According to r2SCAN+U, Ag2NiPdO4 in P2/m, monoclinic has a mean atomic volume of 12.5 Å³ per atom.

According to r2SCAN, WCrIr2 in I4/mmm, tetragonal has a real part of the relative permittivity at 633 nm of 7.7 and an ε″(633 nm) of 32.

At the HSE06 level, C2H10Cl2N2Pt in P4/mnc, tetragonal shows a calculated min. direct gap of 1.89 eV, a calculated fundamental gap including spin–orbit effects of 1.88 eV and a calculated lowest direct energy gap with spin–orbit effects of 1.88 eV.

At the r2SCAN level, a dilute W solute in L10 NiPt (remark: it replaces Ni; with a chemical potential of -0.16 eV for the replaced atom) shows a heat of solution with respect to the pure elemental solute of -0.85 eV.

At the r2SCAN+U+rVV10 level, C2H7MnO8P in P21/c shows an average QTAIM charge of Mn of 1.62 e, an average QTAIM charge of H of 0.57 e, an average QTAIM charge of C of 0.83 e, an average QTAIM charge of P of 3.64 e and an average QTAIM charge of O of -1.36 e.

At the PBEsol+D3(BJ) level, the Pb_{In} defect (next to 2 P and 2 Te) in AgIn3P2Te2 in P-4m2, tetragonal (sublattice concentration 1/12) (remark: doubtful: it includes the strain energy of another functional's geometry) shows a substitutional energy of 1.18 eV.

At the r2SCAN level, Sr4GeS5 in I4, tetragonal (remark: without LO-TO splitting) shows a highest phonon wavenumber at q = 0 (without LO–TO splitting) of 276 cm-1.

At the r2SCAN level, BaPaUO6 in P-31c, trigonal shows a mean atomic volume of 18.4 Å³ per atom.

According to HSE06, a nearest-neighbor Mg_{Al}–V_{Al} pair in alpha-Al2O3 in R-3c, rhombohedral (remark: Mg_Al–v_Al(0) can rearrange into a lower defect; Mg_Al–v_Al can rearrange into a lower defect) has a μ_spin(q = 0) of 2 μB.

According to r2SCAN, Ni2Ge in P21/m, monoclinic has a ρλ along the worst axis of 27.3 ×10⁻¹⁶ Ω m².

According to r2SCAN, Pr2O2(CO3) in Cmcm has an effective hole mass along the crystallographic c axis of 1.3 m_e, a hole effective mass along [010] of 2.3 m_e and a hole mass along the a-axis of 2.9 m_e.

At the rVV10 level, HfSnS2Se2 in Cm, monoclinic shows a softest optical mode frequency at q = 0 (negative if unstable) of 43.08 cm-1.

According to r2SCAN, ScCo4Ga3 in P4/mmm, tetragonal has an electron occupation of the 4p subshell per gallium atom of 2.5 and a barycentre of the filled part of the Ga 4p band referenced to the Fermi energy of -3.86 eV.

According to r2SCAN, CaFe6Ge6 in P6/mmm, hexagonal (remark: metallic, and in good metals electrons carry most of the heat) has a ratio of bulk to shear moduli (K/G) of 1.46, a longitudinal wave velocity of 5.63 km/s, a shear-wave speed c_s of 3.37 km/s, a mean sound speed of 3.73 km/s, a Debye temperature θ_D of 457 K and a minimum lattice thermal conductivity of 1.2 W m⁻¹ K⁻¹.

At the r2SCAN+U+rVV10 level, Cs2LiVCl6 in P-3m1 shows an elastic stiffness C11 of 37.6 GPa, an elastic stiffness C12 of 13.6 GPa, an elastic stiffness C13 of 6.3 GPa, an elastic stiffness C33 of 50.3 GPa, an elastic stiffness C44 of 6.6 GPa and an elastic stiffness C14 of 0.8 GPa.

According to r2SCAN, Ti2Ta2Zn in Fmmm, orthorhombic has a D(E_F) of 0.92 per eV per atom.